Simulation summary

Formula, Symmetry, System, Functional, Remark, Result
MnFe₅Ga₄, "P4/mmm, tetragonal", +2.25% [100]/[001] shear strain, PBEsol+DMFT, -, max. long-lived d moment (PM state) 2.224 μB; max. d-shell μ_inst 2.769 μB
Ti₂CoNiSi₂, "R3m, rhombohedral", "biaxial ε∥ = +1%, (0001) plane", PBEsol+DMFT, -, max. long-lived d moment (PM state) 0.122 μB; max. d-shell μ_inst 1.622 μB; quasiparticle mass enhancement factor m*/mb 1.141
hexagonal nickel nitride, -, -, PBEsol+DMFT, -, max. long-lived d moment (PM state) 0.097 μB; max. d-shell μ_inst 1.073 μB; quasiparticle mass enhancement factor m*/mb 1.538
Pt₅Au, "P4/mmm, tetragonal", "Ni_Pt center (site 3 of 3), 5% Ni substitution", PBEsol+DMFT, -, max. long-lived d moment (PM state) 0.602 μB; max. d-shell μ_inst 1.033 μB
BiFeB₂O₆, "R3̄, rhombohedral", -, PBEsol+DMFT, not the ground state, max. long-lived d moment (PM state) 4.730 μB; max. d-shell μ_inst 4.754 μB
CoNi3Al4, P4/mmm, "Au substituting for Co, 1 in 8", PBEsol+DMFT, -, max. long-lived d moment (PM state) 0.426 μB; max. d-shell μ_inst 1.366 μB
TiMn₂S₆, "P3̄m1, trigonal", -, PBEsol+DMFT, -, max. long-lived d moment (PM state) 2.852 μB; max. d-shell μ_inst 3.138 μB